Simulation summary

Sr2GdCu2RuO8 (P4/mbm), at 300 K by r2SCAN (remark: metallic, and in good metals electrons carry most of the heat; the lattice part leaves out scattering by electrons, so may be too high) => κL ∥ a (within one 100 nm grain) 3.6 W/m·K, lattice thermal conductivity κL of an individual 100 nm crystallite along the b axis 3.6 W/m·K, phonon thermal conductivity in the c direction inside one 100 nm grain 1.7 W/m·K
CuCoTeO₆ (Pc, #7) by r2SCAN+U => single-crystal elastic constant C44 126 GPa, single-crystal elastic constant C55 124 GPa, single-crystal elastic constant C66 196 GPa, single-crystal elastic constant C15 1.7 GPa, single-crystal elastic constant C25 0.5 GPa, single-crystal elastic constant C35 0.4 GPa
HfTi₂C₂N (110) (I4mm, #107), 8.8 Å thick film by MS-PBEl => electronic density of states near the Fermi level (within about 0.2 eV) 0.224 states/eV per atom
Li6HfZr2N6 (P-31m) by r2SCAN => E_hull 1 meV atom⁻¹, cohesive energy 5.06 eV per atom, density 5.37 g/cc, ΔHf (incl. SOC) -1.327 eV per atom
La(SeO3)F (P-1) by r2SCAN => effective mass of holes at 4° to the a-axis 1.4 mₑ, effective mass of holes at 4° to the b-axis 4.5 mₑ, hole effective mass at 2° from the c* axis 16 mₑ
LiBeBO₃ (P-1, #2), holes by r2SCAN+SOC (remark: The holes are so heavy that they may hop rather than move in bands, which the calculation assumes) => Seebeck coefficient at 900 K and a carrier concentration of 1e+18 cm⁻³ 872 μV K⁻¹, Seebeck coefficient at 900 K and a carrier concentration of 1e+19 cm⁻³ 674 μV K⁻¹, Seebeck coefficient at 900 K and a carrier concentration of 1e+20 cm⁻³ 476 μV K⁻¹, Seebeck coefficient at 900 K and a carrier concentration of 1e+21 cm⁻³ 277 μV K⁻¹
Cs(NH3)2Te (C2/c) by r2SCAN+rVV10 => daylight transmittance of a 10 nm film 97 %, width of the hyperbolic frequency range 1.56 eV, avg. Im ε_inter for λ from 800 to 2500 nm 0.00
Cd4Hg3S6Se (R3m) by Stillinger-Weber (force field) => average volume per atom 25.4 A^3/atom